Within TASK, C6 Pb1 Si5 in P-4m2, tetragonal (remark: doubtful) is found to have a hole conductivity effective mass (directional harmonic mean) of 0.790 m_0.
Within DFT (r2SCAN), F7 K1 La2 in Cmmm, orthorhombic (remark: doubtful) is found to have a hole conductivity effective mass (directional harmonic mean) of 2.393 m_0.